{"compound": "GeSe(001) on LaTaO₄(001)", "method": "r2SCAN+rVV10", "work of separation [J/m²]": 0.47, "shortest distance across [Å]": 1.79, "interface dipole [eV]": 1.20}